{"formula": "barium copper fluoride Ba3Cu2F12", "sg": "Pnnm, #58", "xc": "r²SCAN shifted to the HSE06 gap", "refractive index at 589 nm (along a)": 1.72, "refractive index at 589 nm (along b)": 1.72, "refractive index at 589 nm (along c)": 1.76}
{"formula": "Ca4 Mn7 O24 Sr4 Ti1", "sg": "Cm, #8", "xc": "r²SCAN+U shifted to the HSE06 gap", "refractive index at 589 nm (along b)": 2.85, "refractive index at 589 nm (nearly perpendicular to the bc plane)": 2.88, "refractive index at 589 nm (at 8° from c)": 2.90}
{"formula": "I4 N2 Rb5", "sg": "P2/m, #10", "xc": "r²SCAN+rVV10 shifted to the HSE06 gap", "refractive index at 589 nm (along b)": 1.73, "refractive index at 589 nm (at 20° from a)": 1.79, "refractive index at 589 nm (at 18° from c)": 1.81}
{"formula": "PmScS3", "sg": "Pnma", "xc": "r²SCAN shifted to the HSE06 gap", "refractive index at 589 nm (along a)": 2.85, "refractive index at 589 nm (along b)": 2.76, "refractive index at 589 nm (along c)": 2.78}
{"formula": "rubidium barium uranium sulfide Rb2BaU2S7", "sg": "I4/mmm, #139", "xc": "r²SCAN+rVV10 shifted to the HSE06 gap", "refractive index at 589 nm (across c)": 2.87, "refractive index at 589 nm (along c)": 2.83}
{"formula": "In1 Na1 S4 Si1", "sg": "Cmcm, #63", "xc": "r²SCAN shifted to the HSE06 gap", "refractive index at 589 nm (along a)": 2.10, "refractive index at 589 nm (along b)": 2.27, "refractive index at 589 nm (along c)": 2.30}
{"formula": "Ge1 Mg2 Te4", "sg": "Pnma, #62", "xc": "r²SCAN+rVV10 shifted to the HSE06 gap", "refractive index at 589 nm (along a)": 3.30, "refractive index at 589 nm (along b)": 3.20, "refractive index at 589 nm (along c)": 3.82}
{"formula": "C18H13BF2N2O3", "sg": "P-1, #2", "xc": "r²SCAN+rVV10 shifted to the HSE06 gap", "refractive index at 589 nm (at 30° from b)": 1.67, "refractive index at 589 nm (at 36° from c)": 3.66, "refractive index at 589 nm (at 49° from a)": 5.05}